Computed values

amorphous LaAlO3, Sn on Al's site, mean over sites, Fermi level at the valence band's top, against grey Sn and fcc Al by r²SCAN (remark: the same calculation in HSE06 failed its lab check; a learned potential made the glass) => formation energy in charge state +1 2.96 eV, formation energy in charge state 0 5.50 eV, formation energy in charge state -1 7.29 eV
non-crystalline Al₂O₃, O interstitial (Oᵢ), mean of the individual site values, EF at the valence band top, Δμ = 0 relative to the O₂ molecule by r²SCAN (remark: the same calculation in HSE06 failed its lab check; a learned potential made the glass) => formation energy in charge state +1 0.97 eV, formation energy in charge state 0 0.88 eV, formation energy in charge state -1 1.99 eV, formation energy in charge state -2 2.99 eV